DFT results

Calculations on Fm-3m ScAs(100) on Pa-3 RuS2(100) with r2SCAN+rVV10 yield a shortest distance across of 2.50 Å and an interface dipole of -0.371 eV. Calculations on Mo(100) grown on MgF$_{2}$(110), fit 3 with r2SCAN+rVV10 yield a shortest distance across of 2.18 Å and an interface dipole of -0.162 eV. With r2SCAN+rVV10, we obtain for Pmmn Cu3Ge(001) on P-6m2 WN(10-12) a shortest distance across of 2.47 Å and a contact potential of 0.319 eV. With r2SCAN+rVV10, we obtain for I4/mmm WSi2(001) on P-3m1 ZrSe2(0001) a shortest distance across of 2.44 Å and an interface dipole of -0.640 eV. With r2SCAN+rVV10, we obtain for P63/mmc NbSe2(0001) on Fm-3m LiI(100) a shortest distance across of 3.78 Å and an interface dipole of 0.359 eV. With r2SCAN+rVV10, we obtain for Im-3m Ta(100) on P42/nmc ZrO2(001) a shortest distance across of 1.99 Å and an interface dipole of -0.351 eV. Calculations on ErMg(110) grown on KCl(100) with r2SCAN+rVV10 yield a shortest distance across of 2.84 Å and an interface dipole of 2.28 eV. Calculations on Fm-3m Co2MnSi(110) on Fm-3m Co2FeAl(110) with r2SCAN+rVV10 yield a shortest distance across of 2.37 Å and a contact potential of -0.09 eV. Calculations on Si(111) grown on CaF$_{2}$(111) with r2SCAN+rVV10 yield a shortest distance across of 3.36 Å. Calculations on Pt(110) grown on InSb(110) with r2SCAN+rVV10 yield a shortest distance across of 2.53 Å and an interface dipole of 1.07 eV. Calculations on InGaO$_{3}$(0001) grown on Si(111) with r2SCAN+rVV10 yield a shortest distance across of 1.70 Å. With r2SCAN+rVV10, we obtain for Fm-3m Co2FeAl(100) on Pnnm CaCl2(010) a shortest distance across of 2.33 Å and an interface dipole of -0.432 eV.